First-principles data

orthorhombic MgPd₂Au₅ (Pbam, orthorhombic)
functional: r2SCAN
V_zz(Mg): 0.53 ×10²¹ V/m²
EFG asymmetry parameter η at the Mg site: 0.28
size of the Mg NMR quadrupolar coupling C_Q: 2.54 MHz
highest nuclear quadrupole resonance frequency of magnesium: 0.750 MHz
V_zz(Pd): -2.74 ×10²¹ V/m²
EFG asymmetry parameter η at the Pd site: 0.17